## BaBi2B4O10 [P21/c], (0 1 0) face, top layer a half layer of O, then O, BaBO2, B, BO, Bi, O, Bi, BO, 2 O, 2 O, BO, Bi, O, Bi, BO, B, BaBO2, O and 4 O
r²SCAN results
surface energy: 0.82 J/m2

## MgHoSn [I4/mmm], (1 0 0) face, slab thickness = 4.4 Å
GGA-PBEsol results
surface energy: 1.01 J/m2

## Mn2FeB2 [Cmmm], (1 0 1) face
r²SCAN results
surface energy: 2.54 J/m2

## CoInGe [Pnma], (1 0 1) face
r²SCAN results
surface energy: 0.75 J/m2

## LaPd6Cu6 [Immm], (1 1 0) face
r²SCAN results
surface energy: 1.50 J/m2

## MnFe4Ga [P-3m1], (12-32) face
r²SCAN results
surface energy: 2.23 J/m2

## PbGe5O12 [P-31m], (10-13) face
r²SCAN results
surface energy: 1.02 J/m2

## MgAg2SiTe4 [I-42m], (1 0 0) face, slab thickness = 15.7 Å
PET-OMAD-S (machine-learned potential) results
surface energy: 0.41 J/m2